Computed values

crystal, space group, functional, result, measured
NiCr₂O₄, R3̄m, r²SCAN+U, density 5.21 g/cc; decomposition energy (negative if stable) 22 meV/atom, "NiCr2O4 (spinel, Fd-3m): density 5.27 g/cm³"
C30H28S2, P-1, r²SCAN+rVV10 shifted to the HSE06 gap, RI (long-wavelength limit) 1.89; electronic dielectric constant 3.56; index of refraction at 589 nm 1.97; zero-frequency electronic birefringence Δn(0) 0.555; Δn at 589 nm 0.682; ν_d 12, -